Computed values

## Gd2Ti2O7 (gadolinium titanate) (No. 12)
DFT (r2SCAN) results
energy above the convex hull: 44 meV atom⁻¹
cohesive energy: 6.94 eV/atom
ρ_calc: 5.19 g/cm3
lab value: Gd2Ti2O7 (Fd-3m): density 6660 kg/m³

## CdSrK2Sb2 (No. 26)
r2SCAN+rVV10 results
band gap pressure coefficient: 37.9 meV/GPa
theoretical dE_g/d ln V: -1.02 eV
theoretical dE_g^dir/d ln V: -1.02 eV
hydrostatic bulk modulus: 27.0 GPa

## SnRu3Sc2 (No. 65)
hybrid DFT (HSE06) results
density of states within about 0.2 eV of the Fermi energy: 0.397 states/eV per atom
Hill shear modulus: 87.46 GPa
VRH-averaged elastic modulus E: 225.3 GPa
Poisson's ratio (Voigt–Reuss–Hill average): 0.288
aggregate compressional wave velocity V_P: 5.782 km s⁻¹
transverse elastic wave velocity in the polycrystal: 3.155 km s⁻¹

## CoCaP4O12 (No. 15), at a temperature of 300 K
r2SCAN+U results
volumetric heat capacity at constant volume: 2.05 MJ/(m³ K)

## Sc3As2Se (Immm)
DFT (r2SCAN) results
transition temperature T_c calculated with μ* set to 0.10: 0.00 K
transition temperature T_c calculated with μ* set to 0.16: 0.00 K

## LaSbO4 (lanthanum orthoantimonate) (No. 14)
DFT (r2SCAN) results
hole effective mass along a direction 9° from [101]: 3.0 m_0
hole mass along the b-axis: 4.7 m_0
hole effective mass along a direction 9° from [10−1]: 6.7 m_0

## α-BaCu2Se2(100) covered by rhombohedral Ti5Al2C3(0001)
r2SCAN+rVV10 results
shortest film–substrate distance: 2.49 Å
potential step due to the interface dipole: 0.17 eV

## In3C2 (No. 166)
PET-OMAD-S (machine-learned potential) results
lowest zone-centre optic mode frequency (negative when imaginary): 38.65 1/cm

## α-aluminum, at a temperature of 600 K
DFT (r2SCAN) results
remark: metallic, and in good metals electrons carry most of the heat; by r2SCAN, their part is 340 W/(m K) at 300 K; the lattice part leaves out scattering by electrons, so may be too high
phonon thermal conductivity (κ_ph): 8.2 W/m·K
phonon thermal conductivity of the isotopically pure crystal: 8.2 W/m·K
lattice contribution to the thermal conductivity with 100 nm grains: 7.4 W/m·K
lattice component of thermal diffusivity: 3.3 mm²/s
volumetric heat capacity at constant volume: 2.53 MJ/(m³ K)
mode-heat-capacity-weighted average anharmonic linewidth as a percentage of frequency: 3.6

## Rh6NbTi5 (No. 71)
DFT (r2SCAN) results
bulk modulus K: 212 GPa

## WTiNiO6 (No. 163)
r2SCAN+U results
asymptotic Curie temperature: -25 K

## ZrTaMn (Imma)
DFT (r2SCAN) results
theoretical E_gap: 0.00 eV

## Ti5HfC3N3 (No. 99)
DFT (r2SCAN) results
ΔE_f: -1.49 eV/atom

## Ga3Ir4ScLa2 (No. 115)
DFT (r2SCAN) results
La 5d electron count per atom (filled states): 2.0
band center ε_5d − E_F of occupied La states: -2.85 eV
La 4f electron count per atom (filled states): 0.2
band center ε_4f − E_F of occupied La states: -2.01 eV
Sc 3d electron count per atom (filled states): 1.8
band center ε_3d − E_F of occupied Sc states: -2.51 eV

## OsOI2 (Immm)
rVV10 results
remark: without LO-TO splitting
ω_max(Γ): 737 1/cm

## Ti5Sc (No. 189)
PET-MAD-S 1.6 (machine-learned potential) results
V/N: 18.6 Å³/atom

## VTiKBr6 (No. 15)
r2SCAN+U+rVV10 results
energy above the convex hull: 22 meV atom⁻¹
ρ_calc: 3.67 g/cm3

## ZnPaMo2O8 (I-4)
r2SCAN+U results
energy above the convex hull: 136 meV atom⁻¹
ρ_calc: 7.54 g/cm3
formation energy E_f calculated with spin–orbit coupling (SOC): -2.414 eV/atom

## Sr(SCN)2 (strontium thiocyanate) (No. 15), F incorporated on the S sublattice
r2SCAN with HSE06 band edges results
charge-state transition level (0/+) referenced to the VBM: 1.02 eV
charge-state transition level (0/+) under the CBM: 3.99 eV
charge-state transition level (−/0) referenced to the VBM: 1.03 eV
charge-state transition level (−/0) under the CBM: 3.98 eV

## V3Zr3N4 (No. 155)
SG4 results
V/N: 11.8 Å³/atom

## 2H-MoS2 (P63/mmc), interstitial Mo
r2SCAN+rVV10 with HSE06 band edges results
remark: further charges may be stable; The perfect crystal gains by a distortion that a defect or a carrier set off in another calculation, so it is probably unstable at 0 K, and these numbers are for the undistorted form
number of unpaired electrons in the +2 charge state: 0.00
number of unpaired electrons in the +1 charge state: 1
number of unpaired electrons in the 0 charge state: 0.00

## Al2Ir6B (No. 225)
PET-MAD-S 1.6 (machine-learned potential) results
lowest zone-centre optic mode frequency (negative when imaginary): 34.39 1/cm

## Cs2KRbS2 (P-4m2)
HSE03+SOC results
remark: doubtful
hole effective mass m_h* harmonically averaged over directions: 2.250 m_0

## Mn4Ac2Ba2O11 (No. 65)
r2SCAN+U results
spacing between the uppermost valence band and the next one of like spin: 0.00 eV